[r2SCAN meta-GGA] PbTiTeO6 (P-31c): number of electrons in occupied 6s states per Pb atom = 1.9, occupied Pb 6s band centre relative to the VBM = -5.38 eV, number of electrons in occupied 6p states per Pb atom = 0.8, occupied Pb 6p band centre relative to the VBM = -3.72 eV, number of electrons in occupied 3d states per Ti atom = 1.9, occupied Ti 3d band centre relative to the VBM = -3.75 eV
[r2SCAN meta-GGA] Li8NbO6 (P-1): centroid of the Li-projected phonon DOS = 444 cm-1, centroid of the Nb-projected phonon DOS = 230 cm-1, centroid of the O-projected phonon DOS = 397 cm-1
[rVV10] Li2OsCl6 (R-3): average DOS within approximately ±0.2 eV of the Fermi level = 0.635 states/eV per atom, spin polarisation of the electronic states near the Fermi level = -99.97 %, VRH shear modulus G = 11.48 GPa, Young's modulus (Voigt–Reuss–Hill average) = 29.23 GPa, C11 = 50.98 GPa, C12 = 15.63 GPa
[r²SCAN with HSE06 band edges] orthorhombic Ca2Si, interstitial Si (Si_i): no. of unpaired electrons for defect charge +2 = 0.00, no. of unpaired electrons for defect charge +1 = 1, no. of unpaired electrons for defect charge 0 = 0.00
[r2SCAN meta-GGA] amorphous Zr0.9Sc0.1O1.95/4H-SiC insulator-semiconductor interface (remark: a learned potential made the glass): density of the insulating layer = 5.049 g/cm3, optical dielectric constant of the insulator = 4.449
[r²SCAN+rVV10] beta-GeBr4: average net Bader charge per Ge atom = 1.53 e, average net Bader charge per Br atom = -0.38 e
[r²SCAN+U] CuNi3O4 (I4/mcm): bulk modulus K = 203 GPa
[r2SCAN meta-GGA] Lu15ScO24 (C2), 300 K: median MFP of heat-carrying phonons = 160 nm, median heat-carrier speed = 2.6 km/s, τ_median of heat-conducting phonons = 43 ps
[r²SCAN+rVV10] CdSb4Se7 (P-3m1): Bader volume averaged over Cd sites = 17.8 Å3, Bader volume averaged over Sb sites = 22.5 Å3, Bader volume averaged over Se sites = 29.9 Å3
[MS1] Sc2Te3 (I4_1md): heat of formation = -0.99 eV per atom
[r2SCAN meta-GGA] Ag3TaTe4 (P-43m): rigidity modulus = 10 GPa, modulus of elasticity = 26 GPa
[r2SCAN meta-GGA] Na2ReF6 (P4_2/mnm): Re quadrupolar coupling magnitude = 340 MHz, highest Re NQR frequency = 98.1 MHz
[r2SCAN meta-GGA] Cu3Mg2SbO6 (R-3c), 300 K: percentage ratio of third-order to harmonic forces under classical thermal sampling = 16, percent 4-phonon contribution to τ⁻¹ of heat-carrying phonons = 15, percentage of κ_lat carried by phonon coherences = 3
[HSE06 + SOC] Ag3MoO3F3 (R3), electrons: 600 K Seebeck coefficient when doped to 1e+18 carriers per cubic centimeter = -676 uV/K, 600 K Seebeck coefficient when doped to 1e+19 carriers per cubic centimeter = -478 uV/K, 600 K Seebeck coefficient when doped to 1e+20 carriers per cubic centimeter = -280 uV/K, 600 K Seebeck coefficient when doped to 1e+21 carriers per cubic centimeter = -92 uV/K
[SevenNet-0 (machine-learned potential)] Co4Al3Ge (P4/mmm), under an applied pressure of 10 GPa: average volume per atom = 11.3 A^3/atom
[r2SCAN meta-GGA] BaNb2V2O11 (R-3m): band gap pressure coefficient = 15.3 meV/GPa, calculated band gap volume deformation potential = -1.37 eV, calculated hydrostatic deformation potential of the lowest direct gap (dE/d ln V) = -1.39 eV, bulk modulus = 89.6 GPa
[r²SCAN+rVV10] MoSi2(001)/Bi2O2Se(103): shortest nearest-neighbor distance across the interface = 1.67 angstrom
[r²SCAN+rVV10 with HSE06 band edges] P21/m Pt6Si5(001) on Fm-3m NaCl(110) (remark: this method failed a lab check: a barrier's change between two metals on one substrate): Ec − EF at the interface = 2.99 eV, EF − Ev at the interface = 3.70 eV
[HSE06 hybrid DFT] BaCu2F8 (C2): ε∞ = 2.55, RI = 1.60, Δn = 0.120, normal-incidence reflectance below the band gap = 0.053, electronic part of the polarisability (αel) = 13.4 Å³ per formula unit
[HSE06 hybrid DFT] SiCl4 (P2_1/c): calculated smallest valence-to-conduction band separation at the same k-point = 7.17 eV, calculated SOC-corrected band gap = 7.08 eV
[DD-r²SCANH] Ta2O5 (C2/m): calculated energy band gap = 5.97 eV [measured: Ta2O5 (phase not stated): band gap = 4.0 eV (approximate)]
[r2SCAN meta-GGA] Au2AlSn (P2_1/m): principal component of the electric field gradient at the aluminum site = -1.47 ×10²¹ V/m², EFG asymmetry (Al) = 0.89, Al quadrupolar coupling magnitude = 5.21 MHz, highest Al NQR frequency = 1.40 MHz, principal component of the electric field gradient at the tin site = 2.97 ×10²¹ V/m², EFG asymmetry (Sn) = 0.79
[HSE06 hybrid DFT] amorphous AlN, As on Al's site (remark: this method missed its lab check in oxides; a learned potential made the glass): 1σ site-to-site variation in the vertical trap level above EV, charge state change +1 to 0 = 0.40 eV, 1σ site-to-site variation in the vertical trap level above EV, charge state change -1 to 0 = 0.56 eV
[r2SCAN meta-GGA] amorphous Hf0.7Ca0.3O1.7/4H-SiC insulator-semiconductor interface (remark: a learned potential made the glass): density of the insulating layer = 7.23 g/cm3, optical dielectric constant of the insulator = 3.72
[r2SCAN meta-GGA] Ti3Ru2Rh (P4/mmm): principal component of the electric field gradient at the ruthenium site = 0.22 ×10²¹ V/m², EFG asymmetry (Ru) = 0.00, Ru quadrupolar coupling magnitude = 2.41 MHz, highest Ru NQR frequency = 0.723 MHz, principal component of the electric field gradient at the rhodium site = -3.46 ×10²¹ V/m², EFG asymmetry (Rh) = 0.00
[r2SCAN meta-GGA] BaTa(PO4)2 (C2/m): energy above the convex hull = 72 meV/atom, E_coh per atom = 6.10 eV per atom, crystal density = 4.81 g/cm3, spin-orbit-corrected formation energy per atom = -2.805 eV per atom
[r2SCAN meta-GGA] LaRh6Sb4 (P-6m2): first-neighbor distance r(Rh–Sb) = 2.59 angstrom, first-neighbor distance r(La–Sb) = 3.25 angstrom
[HSE06 hybrid DFT] a-Al2O3, Sc incorporated on the Al site (ScAl) (remark: this method missed its lab check; a learned potential made the glass): 1σ site-to-site variation in the vertical trap level above EV, charge state change -1 to 0 = 0.14 eV
[r2SCAN meta-GGA] Ta5NbPt2 (P-4m2): reflectivity at 450 nm = 67 %, reflectivity at 550 nm = 62 %, reflectivity at 633 nm = 62 %, reflectivity at 650 nm = 62 %
[r2SCAN meta-GGA] Sr2CoTaO6 (Fm-3m): E_compound − E_competing phases = -15 meV/atom
[r2SCAN meta-GGA] TiIr2Pt (P4/mmm) (remark: metallic, and in good metals electrons carry most of the heat): K/G = 1.59, speed of sound (longitudinal) = 5.57 km/s, S-wave velocity VS = 3.26 km/s, vm = 3.61 km/s, Debye temperature θD = 442 K, minimum lattice contribution to the thermal conductivity = 1.1 W m⁻¹ K⁻¹
[r2SCAN meta-GGA] Sn3Ge5 (I-42m): average volume per atom = 27.2 A^3/atom